When Mg3Ru2Ag (P4/mmm) is calculated with LDA (VWN) (remark: another spin order may be lower), the total spin moment per formula unit is 0.94 μB.
We ran WC on CoPd (P-3m1, trigonal) and found that its total spin moment per formula unit is 2.09 μB.
When Ti4AlGe7 (I-4m2) is calculated with r2SCAN, the total spin moment per formula unit is 0.00 μB.
When Co7ZnB4 (Amm2) is calculated with r2SCAN (remark: the magnetic order is undecided), the total spin moment per formula unit is 0.00 μB.
We ran PBE on Fe2Rh2Hg5 (Fmmm) (remark: another spin order may be lower) and found that its total spin moment per formula unit is 6.23 μB.
We ran AM05 on Nb2O8TiV (Immm, orthorhombic) (remark: another spin order may be lower) and found that its total spin moment per formula unit is 2.53 μB.
We ran r²SCAN+rVV10 on Fr2PuO3 (Cmc21) and found that its total spin moment per formula unit is 0.00 μB.
We ran r²SCAN+U+rVV10 on Fe2PdBr8 (C2/m) and found that its total spin moment per formula unit is 0.00 μB.
When Au5Mn (Amm2, orthorhombic) is calculated with r2SCAN (remark: not the ground state), the total spin moment per formula unit is 4.58 μB.
When BaS3Zr2 (P-3m1, trigonal) is calculated with r²SCAN+rVV10, the total spin moment per formula unit is 0.00 μB.
When Au6PdTi2 (C2/m, monoclinic) is calculated with r2SCAN, the total spin moment per formula unit is 0.00 μB.
We ran SOGGA on Y3MoSe6 (R-3) (remark: doubtful; another spin order may be lower) and found that its total spin moment per formula unit is 2.38 μB.
We ran r2SCAN on Br2Pt (Pnnm, orthorhombic) and found that its total spin moment per formula unit is 0.00 μB.
When LiGdSeS (R3m) is calculated with r2SCAN, the total spin moment per formula unit is 0.00 μB.
When Cu8MoO24Tc4W3 (R-3, rhombohedral) is calculated with r²SCAN+U, the total spin moment per formula unit is 0.00 μB.
When AmBaO8P2 (C2/c, monoclinic) is calculated with r2SCAN, the total spin moment per formula unit is 5.00 μB.
When La2MnS5Tl (I4/mcm, tetragonal) is calculated with r2SCAN, the total spin moment per formula unit is 4.00 μB.
When NaO4SbSr (P21/c, monoclinic) is calculated with r2SCAN, the total spin moment per formula unit is 0.00 μB.
When MnO6Ti2Zn (R32, rhombohedral) is calculated with r²SCAN+U, the total spin moment per formula unit is 0.00 μB.
We ran PBE+U on Ba6ZnV2O12 (C2/m) and found that its total spin moment per formula unit is 0.00 μB.
When Cu5Ni4Ru3 (P3m1, trigonal) is calculated with PBEsol (remark: another spin order may be lower), the total spin moment per formula unit is 5.75 μB.
We ran r²SCAN+rVV10 on Be2C2Si (P-4m2, tetragonal) and found that its total spin moment per formula unit is 0.00 μB.
We ran PBEsol on AgMnO2 (C2/m, monoclinic) (remark: not the ground state) and found that its total spin moment per formula unit is 3.95 μB.
When LaRh2O6 (P-31m) is calculated with PBEsol (remark: other calculations of this phase find no net moment), the total spin moment per formula unit is 2.58 μB.